[LDA] AuIrF6 (R-3, rhombohedral) (remark: doubtful): formation energy per atom = -1.40 eV per atom